| Crystal | Symmetry | Case | Method | Surface electron affinity [eV] |
|---|---|---|---|---|
| indium gallium aluminum nitride (InGaAlN₃) | P2₁ | (001) surface, slab thickness = 9.8 Å | PBEsol | 4.5 |